First-principles data

Task: estimate the PBEsol result for Rb4PtAsP (C2/m).
Answer: volume 37.8 Å³/atom

Q: What does r2SCAN+U give for Mg₂MnTa₂O₈ (C2/c, monoclinic)?
A: The volume is 11.4 Å³/atom.